Y3NiPt2Sn3 (space group P-62m, #189); r²SCAN (remark: metallic, and in good metals electrons carry most of the heat); Pugh ratio (K/G): 1.90; longitudinal acoustic velocity: 4.50 km s⁻¹; transverse acoustic velocity: 2.50 km s⁻¹; average sound velocity: 2.79 km s⁻¹; T_Debye: 301 K; κL,min: 0.70 W/(m K)
Cu2MnInS4 (space group I-42m); r²SCAN (remark: metallic, and in good metals electrons carry most of the heat); Pugh ratio (K/G): 3.49; longitudinal acoustic velocity: 4.76 km s⁻¹; transverse acoustic velocity: 2.17 km s⁻¹; average sound velocity: 2.44 km s⁻¹; T_Debye: 267 K; κL,min: 0.68 W/(m K)
BaZn(CO3)2 (space group R-3, #148); r²SCAN; Pugh ratio (K/G): 3.03; longitudinal acoustic velocity: 5.20 km s⁻¹; transverse acoustic velocity: 2.49 km s⁻¹; average sound velocity: 2.80 km s⁻¹; T_Debye: 360 K; κL,min: 1.1 W/(m K)
MgPd4 (space group I4/m, #87); r²SCAN (remark: metallic, and in good metals electrons carry most of the heat); Pugh ratio (K/G): 2.90; longitudinal acoustic velocity: 4.73 km s⁻¹; transverse acoustic velocity: 2.30 km s⁻¹; average sound velocity: 2.58 km s⁻¹; T_Debye: 311 K; κL,min: 0.85 W/(m K)
ZrCo3B2 (space group R-3m, #166); r²SCAN (remark: metallic, and in good metals electrons carry most of the heat); Pugh ratio (K/G): 1.72; longitudinal acoustic velocity: 7.63 km s⁻¹; transverse acoustic velocity: 4.37 km s⁻¹; average sound velocity: 4.85 km s⁻¹; T_Debye: 670 K; κL,min: 2.0 W/(m K)
ScAlCO (space group R-3m, #166); r²SCAN; Pugh ratio (K/G): 1.43; longitudinal acoustic velocity: 10.0 km s⁻¹; transverse acoustic velocity: 6.02 km s⁻¹; average sound velocity: 6.66 km s⁻¹; T_Debye: 876 K; κL,min: 2.4 W/(m K)
LuMoO4Br (space group P-1, #2); r²SCAN; Pugh ratio (K/G): 2.19; longitudinal acoustic velocity: 4.19 km s⁻¹; transverse acoustic velocity: 2.23 km s⁻¹; average sound velocity: 2.49 km s⁻¹; T_Debye: 288 K; κL,min: 0.72 W/(m K)
CeCo9Si4 (space group I4/mcm); r²SCAN (remark: metallic, and in good metals electrons carry most of the heat); Pugh ratio (K/G): 2.84; longitudinal acoustic velocity: 6.12 km s⁻¹; transverse acoustic velocity: 3.00 km s⁻¹; average sound velocity: 3.37 km s⁻¹; T_Debye: 435 K; κL,min: 1.3 W/(m K)